Crystal & Space group & System & Theory & Remark & a-axis lattice thermal conductivity of a single 100 nm grain [W m⁻¹ K⁻¹] & Lattice contribution to the thermal conductivity along b within one grain of size 100 nm [W m⁻¹ K⁻¹] & c-axis lattice thermal conductivity of a single 100 nm grain [W m⁻¹ K⁻¹] \\
\hline
RhSbSe$_4$ & C2/m & absolute temperature 300 K & r2SCAN+rVV10 & - & 1.2 & 13 & 11 \\
strontium germanate (SrGeO$_3$) & C2/c & absolute temperature 300 K & r²SCAN & - & 1.6 & 1.3 & 2.3 \\
magnesium thiogallate (MgGa$_2$S$_4$) & R$\bar{3}$m & absolute temperature 600 K & r2SCAN+rVV10 & - & 7.3 & 7.3 & 0.71 \\
Li$_{10}$Zn$_4$O$_9$ & P4$_2$/nmc & absolute temperature 300 K & r²SCAN & - & 3.3 & 3.3 & 4.8 \\
Na$_6$WO$_6$ & R$\bar{3}$ & absolute temperature 600 K & r²SCAN & - & 1.9 & 1.9 & 1.4 \\
PdSb$_2$O$_6$ & P4$_2$/mnm & absolute temperature 600 K & r²SCAN & - & 7.9 & 7.9 & 8.2 \\
SrCaGaGeN & P2$_1$/m & absolute temperature 600 K & r²SCAN & - & 1.4 & 2.0 & 0.93 \\
LiHo$_3$Ge$_2$O$_8$F$_2$ & C2/c & absolute temperature 300 K & r²SCAN & - & 2.0 & 2.0 & 2.1 \\
Cr5Ge3 & I4/mcm & at 300 K & r²SCAN & metallic, and in good metals electrons carry most of the heat; the lattice part leaves out scattering by electrons, so may be too high & 2.6 & 2.6 & 1.9 \\
KSbO3 & R-3 & at 300 K & r²SCAN & - & 5.3 & 5.3 & 1.8 \\
SrMg$_3$Si$_2$ & C2/m & absolute temperature 300 K & r²SCAN & metallic, and in good metals electrons carry most of the heat; the lattice part leaves out scattering by electrons, so may be too high & 1.6 & 1.9 & 1.4 \\
IrAsS$_4$ & C2/m & absolute temperature 300 K & r2SCAN+rVV10 & - & 4.1 & 21 & 16 \\
calcium fluoride (CaF$_2$) & P4$_2$/mnm & absolute temperature 300 K & r²SCAN & - & 5.2 & 5.2 & 8.3 \\
La$_6$MnSn$_2$S$_{14}$ & P3 & absolute temperature 600 K & r²SCAN & - & 0.66 & 0.66 & 0.71 \\
palladium dioxide (PdO$_2$) & R$\bar{3}$m & absolute temperature 300 K & r2SCAN+rVV10 & - & 100 & 100 & 2.7 \\
AsI3 & R-3 & at 300 K & r2SCAN+rVV10 & - & 0.63 & 0.63 & 0.29 \\
CuAl$_5$Se$_8$ & P$\bar{4}$2m & absolute temperature 300 K & r²SCAN & - & 3.8 & 3.8 & 1.7 \\
wurtz-stannite Li$_2$CdSnS$_4$ & - & absolute temperature 300 K & r²SCAN & - & 4.5 & 1.5 & 2.8 \\
NdY$_3$S$_6$ & P2$_1$/m & absolute temperature 300 K & r²SCAN & - & 1.6 & 3.4 & 2.0 \\
manganese silicon nitride (MnSiN$_2$) & Pna2$_1$ & absolute temperature 600 K & r²SCAN & - & 7.3 & 7.6 & 7.4 \\
Ti2Ru3Sb2 & R3m & at 600 K & r²SCAN & - & 4.5 & 4.5 & 3.3 \\
ZnScRhO$_4$ & Imma & absolute temperature 600 K & r²SCAN & - & 7.6 & 7.5 & 5.2 \\
CsPr$_2$Ag$_3$Te$_5$ & Cmcm & absolute temperature 300 K & r2SCAN+rVV10 & - & 0.77 & 0.42 & 0.56 \\
lithium indium diphosphate (LiInP$_2$O$_7$) & P2$_1$ & absolute temperature 600 K & r²SCAN & - & 1.4 & 1.4 & 1.4 \\
Sr2AgF6 & Cmce & at 300 K & r²SCAN & - & 2.0 & 2.4 & 2.2 \\
Sr$_3$Sc(BO$_3$)$_3$ & R$\bar{3}$ & absolute temperature 300 K & r²SCAN & - & 1.5 & 1.5 & 2.0 \\
Ca$_4$Ta$_2$O$_9$ & P2$_1$/c & absolute temperature 600 K & r²SCAN & - & 1.5 & 1.7 & 1.5 \\
La$_2$OSe$_2$ & Pnma & absolute temperature 600 K & r2SCAN+rVV10 & - & 0.49 & 1.6 & 0.96 \\
Mg3Mn2O8 & Cmce & at 300 K & r2SCAN+U & - & 6.1 & 4.7 & 6.2 \\
LiMnO(AsO$_4$) & P$\bar{1}$ & absolute temperature 300 K & r2SCAN+U & - & 4.9 & 5.0 & 5.3 \\
Ag$_2$MnSnSe$_4$ & Pmn2$_1$ & absolute temperature 300 K & r2SCAN+rVV10 & - & 0.54 & 0.33 & 0.44 \\
brannerite-type magnesium metavanadate & - & absolute temperature 600 K & r2SCAN+rVV10 & - & 3.4 & 5.8 & 2.3 \\